According to r²SCAN, Ni2RhSe2 (space group No. 2) has a formation energy of -0.20 eV/atom.
According to r2SCAN+U+SOC, n-type carriers in hexagonal SrNiO3 has a highest power factor over relaxation time (300 K) of 25 ×10¹⁰ W/(m K² s), a highest power factor over relaxation time (600 K) of 42 ×10¹⁰ W/(m K² s) and a highest power factor over relaxation time (900 K) of 46 ×10¹⁰ W/(m K² s).
According to r²SCAN, CaBeB2O5 (space group P21/c) has an elastic constant (C46) of 1.2 GPa.
According to r2SCAN+rVV10 shifted to the HSE06 gap, K2AgSrCl5 (space group No. 36) has a refractive index at long wavelengths of 1.68, an electronic permittivity of 2.82, a refractive index at 589 nm of 1.70, a birefringence at long wavelengths of 0.013, a birefringence at 589 nm of 0.015 and a Abbe number of 43.
According to LDA, Ta2NbRe (space group No. 225) has a formation energy of -0.25 eV/atom.
At the r²SCAN level, Y2Mo4O15 (space group No. 14) shows a rms displacement along one axis at 0 K (Y) of 0.037 Å, a rms displacement along one axis at 0 K (Mo) of 0.037 Å and a rms displacement along one axis at 0 K (O) of 0.067 Å.
At the HSE06+SOC level, holes in the valence band of BaBiO(AsO4) (space group No. 2) shows a Seebeck coefficient at 600 K (doping 1e+18 per cm³) of 694 μV/K, a Seebeck coefficient at 600 K (doping 1e+19 per cm³) of 496 μV/K, a Seebeck coefficient at 600 K (doping 1e+20 per cm³) of 300 μV/K and a Seebeck coefficient at 600 K (doping 1e+21 per cm³) of 120 μV/K.
At the r²SCAN level, Nb2NiRh (space group I4/mmm) shows an absorption of a small sphere in water (400 to 700 nm) of 12 μm²/μm³ and an absorption of a small sphere in water (700 to 1350 nm) of 3.4 μm²/μm³.
At the r²SCAN level, Mg in place of Ge or Si at the interface of Si0.5Ge0.5 on Si(111) (1.95×10¹⁴ per cm²) (remark: the alloy is an ordered stand-in) shows an energy relative to the main interface site (in place of Ge, in the second atomic layer of Si0.5Ge0.5) of 0.04 eV, an energy relative to the main interface site (in place of Si, in the second atomic layer of Si0.5Ge0.5) of 0.00 eV, an energy relative to the main interface site (in place of Ge, in the interior of Si0.5Ge0.5) of 0.00 eV and an energy relative to the main interface site (in place of Si, in the interior of Si0.5Ge0.5) of -0.04 eV.
According to WC, a neutral Si-site vacancy (V_Si) (site 4 of 5) in ordered Si0.5Ge0.5 (space group No. 25) (64 atoms per supercell) (remark: doubtful: a label or description may not fit the structure that was computed) has a computed gap between filled and empty levels of 0.000 eV.
According to r2SCAN+rVV10, V(110) on top of Cu2O(110) (remark: this method failed a lab check: work of separation) has a work of separation of 4.54 J/m².
At the r²SCAN level, the (100) YScCu2As4 surface (space group No. 99) (ScCuAs2-terminated, with YCuAs2 beneath) shows a work function of 4.48 eV.
According to HSE06, Rb2AgGdF6 (space group No. 225) has a computed band gap of 4.53 eV.
At the r2SCAN+rVV10 level, Ba3Te2Se (space group No. 71) shows a mean Bader basin volume (Ba) of 29.4 Å³, a mean Bader basin volume (Te) of 54.9 Å³ and a mean Bader basin volume (Se) of 46.5 Å³.
According to r²SCAN, Nb5Co (space group No. 65) has a field gradient Vzz (Co) of 3.46 ×10²¹ V/m², a field gradient's asymmetry (Co) of 0.41, a quadrupole coupling size (Co) of 35.2 MHz and a highest NQR line (Co) of 7.41 MHz.
According to r2SCAN+U, Ac2NpO6 (space group No. 58) has a volume of 20.1 Å³/atom.